DFT results

formula, symmetry, functional, crystal density [g/cm^3], energy relative to the most stable decomposition products [meV atom⁻¹], cohesive energy per atom [eV per atom], DOS at the Fermi level [per eV per atom]
potassium molybdenum oxide KMoO3, "Cmcm, No. 63", r2SCAN meta-GGA, 4.49, 123, 5.11, 0.19